Calculated properties

Mo2SbAs3O12 [Pm] was studied in DFT (r2SCAN), where its a-axis lattice thermal conductivity at 300 K (r2SCAN, phonon BTE) equals 2.48 W m⁻¹ K⁻¹, its BTE-calculated b-direction phonon thermal conductivity κ_ph at 300 K in r2SCAN equals 4.75 W m⁻¹ K⁻¹, its lattice contribution to the c-axis thermal conductivity at 300 K from Boltzmann transport theory at the r2SCAN level equals 3.19 W m⁻¹ K⁻¹, its cutoff MFP giving half of the total lattice thermal conductivity at 300 K by the BTE with the r2SCAN meta-GGA equals 8.9 nm, its lattice contribution to the thermal conductivity at 300 K (directional average, single isotope per element, r2SCAN + BTE) equals 3.49 W m⁻¹ K⁻¹ and its τ_4ph⁻¹/τ_tot⁻¹ for heat-carrying modes (r2SCAN-BTE, T = 300 K) equals 11.5 %.

Ga2Al4O9 [P-3c1] was studied in DFT (r2SCAN), where its a-axis lattice thermal conductivity at 300 K (r2SCAN, phonon BTE) equals 14.56 W m⁻¹ K⁻¹, its BTE-calculated b-direction phonon thermal conductivity κ_ph at 300 K in r2SCAN equals 14.56 W m⁻¹ K⁻¹, its lattice contribution to the c-axis thermal conductivity at 300 K from Boltzmann transport theory at the r2SCAN level equals 17.66 W m⁻¹ K⁻¹, its cutoff MFP giving half of the total lattice thermal conductivity at 300 K by the BTE with the r2SCAN meta-GGA equals 82.2 nm, its lattice contribution to the thermal conductivity at 300 K (directional average, single isotope per element, r2SCAN + BTE) equals 15.79 W m⁻¹ K⁻¹ and its τ_4ph⁻¹/τ_tot⁻¹ for heat-carrying modes (r2SCAN-BTE, T = 300 K) equals 3.1 %.